Simulation summary

Task: estimate the GGA-PBEsol result for RbBaSrO6Br (space group R3m).
Answer: volume of the conventional unit cell (hexagonal axes) 506.3 Å³ and number of formula units Z 3